{"formula": "tetragonal BeP2Si", "sg": "I-42d", "xc": "DFT (r2SCAN)", "temperature coefficient of the conduction band edge at 300 K (fixed lattice) [meV/K]": -0.12, "zero-point renormalization of the conduction band minimum at fixed lattice parameters [meV]": -47, "conduction band edge shift at 300 K (fixed lattice) [meV]": -66}